r2SCAN+rVV10 predicts that Rb2BiInS4 (space group #13) has a cell volume V of 428.2 Å³, a number of atoms in the cell of 16 and a volume per atom of 26.76 Å³.